The (10-10) surface plane of Sc<sub>4</sub>Zn<sub>3</sub>Si in R-3m, No. 166 (film thickness 6.7 Å) was studied in r²SCAN+D3(BJ) (remark: doubtful: it includes the strain energy of another functional's geometry), where its surface energy equals 1.74 J m-2.
Sc2Cr3Si4 in P41212 was studied in DFT-r2SCAN, where its logarithmic volume derivative of the magnetic moment equals 3.71 and its bulk modulus B equals 108 GPa.
Hole transport in BaNbO<sub>2</sub>N in P4mm, No. 99 was studied in r²SCAN + spin-orbit coupling, where its thermopower at 600 K for a doping level of 1e+18 cm⁻³ equals 812 μV K⁻¹, its thermopower at 600 K for a doping level of 1e+19 cm⁻³ equals 613 μV K⁻¹, its thermopower at 600 K for a doping level of 1e+20 cm⁻³ equals 416 μV K⁻¹ and its thermopower at 600 K for a doping level of 1e+21 cm⁻³ equals 223 μV K⁻¹.
Within r²SCAN+U, Ca<sub>2</sub>MnRuO<sub>6</sub> in P2<sub>1</sub>/m, No. 11 is found to have an average volume per atom of 11.2 Å^3/atom.
Mn2WO5 in C2/c was studied in r²SCAN+U, where its average Bader volume of Mn equals 10.4 Å³, its average Bader volume of W equals 8.5 Å³ and its average Bader volume of O equals 13.1 Å³.
Within DFT-r2SCAN, Y<sub>2</sub>NiPt<sub>3</sub>Ga<sub>4</sub> in P-4m2, No. 115 is found to have a density of states at the Fermi level of 0.53 per eV per atom.
the interface of InAlAs (In fraction 0.0625) with AlGaAs (Al fraction 0.875), coherently strained to (110)-oriented AlP<sub>0.75</sub>Sb<sub>0.25</sub> was studied in HSE06 + spin-orbit coupling, where its conduction band offset of Al<sub>0.875</sub>Ga<sub>0.125</sub>As with respect to In<sub>0.0625</sub>Al<sub>0.9375</sub>As equals 0.059 eV, its valence band offset of In<sub>0.0625</sub>Al<sub>0.9375</sub>As with respect to Al<sub>0.875</sub>Ga<sub>0.125</sub>As equals 0.007 eV, its calculated band gap of In<sub>0.0625</sub>Al<sub>0.9375</sub>As equals 1.871 eV and its calculated band gap of Al<sub>0.875</sub>Ga<sub>0.125</sub>As equals 1.937 eV.
Within PET-OMAD-S (machine-learned potential), Pb<sub>3</sub>HgTe<sub>4</sub> in P4/mmm, No. 123 is found to have a heat of formation of -0.27 eV/atom.